Calculated properties

PET-OMat-S (machine-learned potential) predicts that ordered Mg$_{0.125}$Hg$_{0.875}$S$_{0.5}$Se$_{0.5}$ in P3m1 has a V/N of 28.4 Å3/atom.

r2SCAN+U+rVV10 predicts that KCdNiCl6 in C2 has an E$_{f}$ of -1.21 eV per atom.

r2SCAN meta-GGA predicts that CaTa$_{2}$Ru$_{3}$ in P$\bar{3}$m1 has a total magnetic moment per atom of 0.00 μ_B/atom.

r2SCAN meta-GGA gives Zr6P2O in C2/m an elastic stiffness C11 of 195 GPa, an elastic stiffness C12 of 117 GPa, an elastic stiffness C13 of 97.4 GPa, an elastic stiffness C22 of 228 GPa, an elastic stiffness C23 of 120 GPa and an elastic stiffness C33 of 240 GPa.

r2SCAN + spin-orbit coupling predicts that ferroelectric rubidium dihydrogen phosphate has a SOC-induced valence-band spin splitting of 0.00 meV and a spin-splitting energy ΔE (CB) of 0.00 meV.

r2SCAN+U shifted to the HSE06 gap predicts that β1-potassium hexafluorouranate(IV) has a refractive index for 589 nm light polarised normal to the c axis of 1.54 and a refractive index along the c axis at 589 nm of 1.55. When K2UF6 (phase not stated) is measured, the refractive index is 1.484 (at 589 nm, middle principal value).

r2SCAN+U gives cobalt(III) phosphate (CoPO$_{4}$) in C222$_{1}$ a mean Bader basin volume V$_{Bader}$ of Co of 9.9 Å^3, a mean Bader basin volume V$_{Bader}$ of P of 2.8 Å^3 and a mean Bader basin volume V$_{Bader}$ of O of 18.2 Å^3.

DFT (PBEsol) gives SrInFeF$_{6}$ in P3m1 a wavenumber of the lowest-lying optical phonon at the Brillouin zone centre (negative if imaginary) of -101.6 cm⁻¹.

r2SCAN + spin-orbit coupling predicts that holes in BaZnTiSe4 in P4/nbm has a largest ratio of power factor to scattering time at 300 K of 8.3 ×10¹⁰ W/(m K² s) and a largest ratio of power factor to scattering time at 600 K of 18 ×10¹⁰ W/(m K² s).

r2SCAN meta-GGA gives MoPd$_{5}$Au$_{2}$ in I4/mmm a minimum molybdenum–palladium bond distance d$_{min}$ of 2.72 angstrom, a nearest-neighbour Pd–Pd distance of 2.72 angstrom and a nearest-neighbour Au–Au distance of 2.81 angstrom.

HSE06 hybrid DFT gives boron in an interstitial position in amorphous Hf$_{33.33}$O$_{66.67}$ (remark: this method missed its lab check; a learned potential made the glass) a SD of vertical charge transition level from E$_{VBM}$ across defect sites (q: +2 → +3) of 0.71 eV and a SD of vertical charge transition level from E$_{VBM}$ across defect sites (q: +1 → +2) of 0.27 eV.

r2SCAN meta-GGA predicts that a Heusler MgNi$_{2}$In(1 1 0) slab (no spin) has a surface energy per unit area of 1.25 J/m^2.

a constant relaxation time in r2SCAN with spin-orbit coupling predicts that Bi$_{3}$W$_{2}$SbO$_{12}$ in P1 (temperature: 900, doping: 19) has an n-type Seebeck coefficient S (10¹⁹ cm⁻³, 900 K, CRTA) of -465 μV/K and a Seebeck coefficient at 900 K and a hole concentration of 10¹⁹ cm⁻³ in the constant relaxation time approximation of 545 μV/K.

r2SCAN meta-GGA predicts that LiSc$_{16}$Co$_{24}$Ir$_{7}$ in C2/m has an E$_{f}$ of -0.44 eV per atom.

r2SCAN meta-GGA gives SrSc3As3 in P3m1 (remark: the magnetic order is undecided) a total magnetic moment per atom of 0.02 μ_B/atom.

SevenNet-l3i5+D3(BJ) (machine-learned potential) predicts that BiSbOS$_{2}$ in P4/nmm (remark: without LO-TO splitting) has a highest-frequency Γ mode without LO–TO splitting of 502 cm⁻¹.